DFT results

L10 iron platinum
functional: WC
unit cell volume: 27.13 Å³
number of atoms in the cell: 2
volume per atom: 13.56 Å³

SrPdTe [P-6m2]
functional: rev-vdW-DF2
volume of the unit cell: 81.55 Å³
number of atoms in the cell: 3

NaYS4 [P4/nbm]
functional: r²SCAN
unit cell volume: 249.4 Å³
number of formula units Z: 2

Cd2SePo [I-42d]
functional: vdW-DF2
volume of the unit cell: 598.6 Å³
number of formula units Z: 4

YAgSi [P63mc]
functional: MS-PBEl
unit cell volume (Z = 2): 123.1 Å³
volume per atom: 20.51 Å³

FrZnAs [P-6m2]
functional: r²SCAN-L
unit-cell volume (Z = 1): 95.06 Å³

NaSr2AcTeSe3 [Pm]
functional: DFT-LDA
unit cell volume: 241.1 Å³
number of atoms in the cell: 8
volume per atom: 30.13 Å³

HgInPSe [R3m]
functional: r²SCAN
volume of the unit cell (hexagonal axes, 12 atoms): 328.6 Å³
volume per atom: 27.38 Å³

In6AsP5 [C222]
functional: r²SCAN+rVV10
unit cell volume (Z = 2): 621.8 Å³
volume per atom: 25.91 Å³

NbNS [P3m1]
functional: r²SCAN+rVV10
volume of the conventional unit cell: 49.50 Å³
number of atoms in the cell: 3
volume per atom: 16.50 Å³

Zn2AsBr [R3m]
functional: PBE+D3
unit cell volume (hexagonal axes): 307.0 Å³
number of formula units Z: 3

thorium oxide selenide [P4/nmm]
functional: r²SCAN+rVV10
cell volume (Z = 2): 114.1 Å³
volume per atom: 19.02 Å³

MgHg2Se2Te [Imm2]
functional: DFT-LDA
unit cell volume (12 atoms): 352.8 Å³

Ni3Ag [Pm-3m]
functional: TPSS
unit-cell volume: 48.49 Å³
number of formula units Z: 1

PbZrO3 [Amm2]
functional: r²SCAN
unit cell volume: 146.8 Å³
number of formula units Z: 2

KIn2UBr8 [P2/m]
functional: r²SCAN+rVV10
cell volume V: 433.9 Å³
number of atoms in the cell: 12

Ru4C2SSe [P-6m2]
functional: HSE
unit-cell volume: 100.3 Å³
number of formula units Z: 1
volume per atom: 12.54 Å³

Pt2Al3 [P63/mmc]
functional: GGA-PBE
volume of the conventional unit cell (10 atoms): 174.3 Å³

CsHo3Te5 [Pnma]
functional: r²SCAN+rVV10
cell volume: 1327 Å³
number of atoms in the cell: 36

Cs2SICl3Br2 [Fmm2]
functional: GGA-PBEsol
unit cell volume (Z = 4): 1172 Å³

(NOF2)(BF4) [C2]
functional: r²SCAN+rVV10
unit cell volume: 206.1 Å³
number of formula units Z: 2

Au4InBi [R3]
functional: PET-OMat-S+D3(BJ) (machine-learned potential)
cell volume (hexagonal axes): 366.9 Å³
number of atoms in the cell: 18

BaAu5 [P6/mmm]
functional: r²SCAN+D3(BJ)-ATM
unit cell volume: 132.3 Å³
number of atoms in the cell: 6

Ni5Al3Si2 [I4/m]
functional: GGA-PBE
cell volume: 466.4 Å³
number of atoms in the cell: 40